Computed values

PdSi3As2 (space group P1); r2SCAN meta-GGA; L* value 76; CIELAB red-green coordinate a* -1; b* 0.00; CIELAB chroma 1